Computed values

| compound | space group | system | theory | DOS within ~0.2 eV of EF [states/eV per atom] | ⟨vF⟩ [10⁵ m/s] | maximum atom-resolved spin moment [μB] | intraband plasma frequency ωp (isotropic average) [eV] | orientation-averaged ρλ product [10⁻¹⁶ Ω m²] |
|---|---|---|---|---|---|---|---|---|
| cubic NiLu | Pm-3m | constrained to the ScNi lattice | r2SCAN | 0.538 | 7.417 | 0.000 | 6.989 | 7.298 |